Pb2GeSSe2 in I4mm was studied in r2SCAN, where its conventional cell volume (Z = 2) equals 330.2 Å³.

Within MS-PBEl, CsCo₂Se₂ in No. 139 (remark: doubtful: it relaxed to a cell whose proportions differ from the given one's by over 8%) is found to have a unit-cell volume (10 atoms) of 241.2 Å³ and a volume per atom of 24.12 Å³.

Ca₈Co in No. 225 was studied in PET-OMAD-S (machine-learned potential), where its conventional cell volume equals 1313 Å³ and its number of formula units Z equals 4.

Within MACE-MPA-0 (machine-learned potential), CdSr₂O₃ in No. 15 is found to have a unit-cell volume of 387.1 Å³ and a number of atoms in the cell of 24.

Within r²SCAN+U, BaNi₂HfO₆ in No. 12 is found to have a unit cell volume of 1050 Å³ and a number of formula units Z of 8.

CdIn2Se4 in P-42m was studied in PET-OMAD-S+D3(BJ) (machine-learned potential), where its cell volume V (Z = 1) equals 188.4 Å³.

Fr₂Rb₆Te₃Se in No. 42 was studied in HSE06, where its volume of the conventional unit cell equals 2533 Å³ and its number of formula units Z equals 4.

Cu₂MnPtS₄ in No. 121 was studied in PBE (remark: doubtful), where its unit-cell volume equals 298.8 Å³ and its number of formula units Z equals 2.

LaAlGe in No. 187 was studied in PBEsol, where its conventional cell volume (3 atoms) equals 70.23 Å³.

Within r2SCAN, BeZn₃S₄ in No. 215 is found to have a volume of the conventional unit cell of 145.5 Å³ and a number of atoms in the cell of 8.

Within BEEF-vdW, V₂TaNbC₄ in No. 47 is found to have a cell volume of 82.27 Å³ and a number of atoms in the cell of 8.

HfTi₄S₄Se₆ in No. 156 was studied in HSE06+D3(BJ), where its unit cell volume equals 299.1 Å³, its number of formula units Z equals 1 and its volume per atom equals 19.94 Å³.

CdZn₅S₆ in No. 156 was studied in Stillinger-Weber (force field), where its cell volume (12 atoms) equals 246.8 Å³ and its volume per atom equals 20.56 Å³.

BaRhPt₂Ga₄ in No. 166 was studied in r2SCAN, where its volume of the conventional unit cell (hexagonal axes, Z = 3) equals 460.3 Å³ and its volume per atom equals 19.18 Å³.

LiSrHS in No. 129 was studied in r2SCAN, where its unit-cell volume (Z = 2) equals 138.0 Å³.

Within PBEsol, Ti₅Ag₃ in No. 123 is found to have a volume of the conventional unit cell of 132.5 Å³ and a number of atoms in the cell of 8.